DFT results

Q: What does HSEsol give for cubic WCrFeAl (#216)?
A: The computed bandgap energy is 0.0 eV.

Task: estimate the DFT (r2SCAN) result for tetragonal BeZnSi2P4 (#82).
Answer: largest linear electro-optic coefficient 1.72 pm/V, maximum n³r 47.5 pm/V and maximum electro-optic figure of merit n³r/ε (ε along the field) 4.49 pm/V

Q: What does r2SCAN+rVV10 give for R32 Ni3S2(21-31) on R-3 Te4O9(0001) (remark: this method failed a lab check: work of separation)?
A: The W_sep is 0.28 J/m^2.

Q: What does DFT (r2SCAN) give for Zr10Ga3Bi3 (P-62m)?
A: The average Bader charge of Zr is 1.00 e, the average Bader charge of Ga is -1.66 e and the average Bader charge of Bi is -1.66 e.